Simulation summary

| compound | space group | case | theory | remark | result |
|---|---|---|---|---|---|
| brookite TiO2 | Pbca | S on O's site, site 8c at 0.18 0.51 0.35, in the growth that favours it most | r2SCAN with HSE06 band edges | further charges may be stable | defect formation energy at the valence band maximum (q = +4) -7.20 eV; defect formation energy at the valence band maximum (q = +2) -2.15 eV |
| BeCdGe2P4 | No. 82 | P vacancy | r2SCAN with HSE06 band edges | further charges may be stable | (-/0) thermodynamic transition level above the valence band edge 0.72 eV; (-/0) thermodynamic transition level below the conduction band edge 0.99 eV |
| Na3RhCl6 | No. 163 | - | DFT (r2SCAN) | - | ε_inf 2.98; lattice contribution to the static dielectric constant 2.37; refr. index 1.72; birefringence magnitude 0.035; normal-incidence reflectance below the band gap 0.071; electronic polarizability α_e 22.7 Å³ per formula unit |
| Ag2SbSeS2 | No. 36 | - | r2SCAN+rVV10 | - | PDOS(E_F) of silver 4d orbitals per eV per atom of Ag 0.13; PDOS(E_F) of antimony 5s orbitals per eV per atom of Sb 0.31; PDOS(E_F) of antimony 5p orbitals per eV per atom of Sb 0.23; PDOS(E_F) of selenium 4p orbitals per eV per atom of Se 0.72; PDOS(E_F) of sulfur 3p orbitals per eV per atom of S 0.38 |